| Formula | Space group | System | Functional | γ_surf [J m⁻²] |
|---|---|---|---|---|
| Na2CrO4 (sodium chromate) | I-42m | (100)-oriented surface, thickness t = 8.3 Å | PET-OMat-S (machine-learned potential) | 0.28 |